Calculated properties

| Crystal | Symmetry | Theory | Unit-cell volume [Å³] | Number of atoms in the cell |
|---|---|---|---|---|
| tetragonal ruthenium(IV) oxide | P4₂/mnm, #136 | WC | 62.29 | 6 |